DFT results

r2SCAN gives the 151Eu Mössbauer spectrum of Rb7EuFe6O34P8 (P-1) a Eu isomer shift relative to EuF3 of 1.1 mm/s.

r2SCAN+rVV10 gives the 151Eu Mössbauer spectrum of EuCd2As2 (P-3m1) a Eu isomer shift relative to EuF3 of -11.4 mm/s, an e²qQ for Eu of 2.01 mm/s, a zz component of the Eu electric-field-gradient tensor in its principal axis system of 1.60 ×10²¹ V/m² and a ηQ(Eu) of 0.00.

r2SCAN+rVV10 gives the 151Eu Mössbauer spectrum of RbEuS2 (R-3m) a Eu isomer shift relative to EuF3 of -2.0 mm/s.